Calculated properties

- monoclinic Pb₂CdNpO₆ (space group P2₁/c): r2SCAN+U unit-cell volume 305.6 Å³, number of atoms in the cell 20
- orthorhombic AcMg₂NbN₄ (space group Pmn2₁): r2SCAN unit-cell volume (16 atoms) 246.9 Å³
- monoclinic Cs₅Ce₂F₁₂ (space group C2/m): r2SCAN+U unit-cell volume 834.9 Å³, number of formula units Z 2
- SrVNO2 (space group Ima2): HSE06 unit-cell volume (20 atoms) 240.9 Å³
- cubic HfMn₄Al (space group F4̄3m): r2SCAN unit-cell volume 344.4 Å³, number of atoms in the cell 24
- NaBeAs (space group P4/nmm): PBEsol unit-cell volume 102.6 Å³, number of formula units Z 2
- Cd4Se2STe (space group Pmm2): PET-MAD-S 1.6 (machine-learned potential) unit-cell volume 234.9 Å³, number of formula units Z 1
- tetragonal HfNi₅Al₄ (space group P4/mmm): PBEsol unit-cell volume (10 atoms) 124.4 Å³, volume per atom 12.44 Å³
- Sm3CoSn (space group Pm-3m): PBEsol (remark: doubtful) unit-cell volume (5 atoms) 133.0 Å³
- Li8Pb5 (space group I4/mmm): PBEsol unit-cell volume 524.4 Å³, number of formula units Z 2
- WC-type TaN: rSCAN unit-cell volume 21.56 Å³, number of formula units Z 1
- tetragonal SrAu₂ZnGa (space group I4̄m2): PBEsol unit-cell volume 210.5 Å³, number of atoms in the cell 10
- fluorite CdF₂ (space group Fm3̄m): r2SCAN-L unit-cell volume 158.0 Å³, number of atoms in the cell 12, volume per atom 13.17 Å³
- Sr4Au3Sb (space group I4/mmm): HSE06 unit-cell volume (16 atoms) 475.0 Å³
- tetragonal TaRu₂Rh (space group P4/mmm): r2SCAN unit-cell volume (Z = 1) 57.88 Å³, volume per atom 14.47 Å³
- tetragonal Sr₂TiNbO₆ (space group P4/mmm): LDA unit-cell volume 120.7 Å³, number of atoms in the cell 10